Computed values

Compound; Symmetry; Method; Interband ε2 at 0.5 eV; Interband ε2 at 0.75 eV; Interband ε2 at 1 eV; Interband ε2 at 1.25 eV; Interband ε2 at 1.5 eV; Interband ε2 at 2 eV
YSc3Ni8; P3m1; r2SCAN; 109; 73; 44; 39; 33; 25